Ge4Pd7Y3 (C2/m) by r2SCAN meta-GGA => compression modulus 129 GPa
Cu11O3 (Cmme) by r2SCAN meta-GGA => compression modulus 125 GPa
CuInPdSc (F-43m) by r2SCAN meta-GGA => compression modulus 119 GPa
IrSn2 (Fm-3m) by GGA-PBEsol => compression modulus 129 GPa
CN4Nb3Ti2 (P-6m2) by r2SCAN meta-GGA => compression modulus 294 GPa
Ag5Au3S4 (P1) by r2SCAN meta-GGA => compression modulus 30 GPa
AlNbRh (P6_3/mmc) by r2SCAN meta-GGA => compression modulus 196 GPa
GaHfSn2 (I4/mmm) by PET-OMAD-S (machine-learned potential) => compression modulus 94 GPa
GaNTi2 (R-3m) by r2SCAN meta-GGA => compression modulus 168 GPa; vs experiment: GaNTi2 (MAX 211): bulk modulus = 189 GPa (anvil cell compression)
Ca2MgAl2Si3O12 (P-1) by r2SCAN meta-GGA => compression modulus 132 GPa
ordered Ta0.5Nb0.5Co5 (C2/m) by SevenNet-l3i5 (machine-learned potential) => compression modulus 195 GPa
ordered Sn0.5Si0.5O2 (Cmcm) by r2SCAN meta-GGA => compression modulus 117 GPa
CoCr2Ni6 (Fmmm) by r2SCAN meta-GGA => compression modulus 178 GPa
Nb2Ru3Co (R-3m) by r2SCAN meta-GGA => compression modulus 270 GPa
TaPt3 (Pmmn) by r2SCAN meta-GGA => compression modulus 284 GPa
IrLi2 (P6/mmm) by GGA-PBEsol => compression modulus 89 GPa
ordered WSSe0.5Te0.5 (Cm) by PET-OMat-S+D3(BJ) (machine-learned potential) => compression modulus 58 GPa
Fe3Hf4Mn (P4/mmm) by r2SCAN meta-GGA => compression modulus 87 GPa
BaSrGeO4 (P21/m) by r2SCAN meta-GGA => compression modulus 58 GPa
GeO5Sb2 (Cmc2_1) by MACE-MPA-0+D3(BJ) (machine-learned potential) => compression modulus 59 GPa
AuORb (I4/mmm) by r2SCAN meta-GGA => compression modulus 31 GPa
strontium fluoroberyllate (P2_1/c) by r²SCAN+rVV10 => compression modulus 62 GPa
AgAuIrLa2 (P4/nmm) by r2SCAN meta-GGA => compression modulus 73 GPa
Nb2O6Y (Pnma) by r2SCAN meta-GGA => compression modulus 183 GPa